DFT results

* GaGeMn (P4/nmm, No. 129), double counting: fixed, kelvin: 600: PBEsol+DMFT at 600 K with a fixed double counting, paramagnetic paramagnet's gap by DMFT 0.0 eV, paramagnet's largest lasting local moment along one axis by DMFT 2.6 μB, largest instantaneous local moment along one axis by DMFT 2.99 μB
* ScAl3 (Pm-3m), on the lattice of LiAl3: DFT (r2SCAN) phonon-limited resistivity at 300 K 5 μΩ cm
* K4SeS (I41/amd): DFT (r2SCAN) magnetic moment 0.0 μB per atom
* paraguanajuatite (bismuth selenide), nanosheet, 1 layer: PBEsol+D3(BJ) formation energy -0.3 eV per atom